r2SCAN+rVV10 run on Sr2Ni4Ga3Sn [C222], Fe substituting for Ni (site 2 of 3), 1 in 12 finished: substitutional energy = 1.10 eV
DFT-r2SCAN run on HfZrFe [C2/m] finished: calculated band gap with SOC = 0.00 eV
DFT-r2SCAN run on Ba-Ca-Cu compound Ba3CaCu [Pm-3m] finished: N_5d(EF) of Ba in states/(eV·Ba atom) = 0.80, N_3d(EF) of Ca in states/(eV·Ca atom) = 0.53, N_3d(EF) of Cu in states/(eV·Cu atom) = 0.029
r2SCAN+rVV10 run on Ca2PbCl6 (calcium lead chloride) [P-31m] finished: electric field gradient Vzz at Cl = 5.70 ×10²¹ V/m², chlorine electric field gradient (EFG) asymmetry parameter = 0.86, modulus of the chlorine nuclear quadrupole coupling e²Qq/h = 11.3 MHz, highest Cl NQR frequency = 6.29 MHz